At the r2SCAN level, hexagonal GaZnSr (space group No. 194) shows a v_F (rms) of 5.70 10⁵ m/s, a plasma energy along the a direction of 4.57 eV, a b-axis plasma energy ħω_p of 4.57 eV and a plasma frequency ω_p along c of 4.33 eV.
According to r2SCAN, monoclinic Al2Cu4Mg3 (space group No. 12) has a v_F (rms) of 7.29 10⁵ m/s, a plasma energy along the a direction of 4.60 eV, a b-axis plasma energy ħω_p of 4.75 eV and a plasma frequency ω_p along c of 5.04 eV.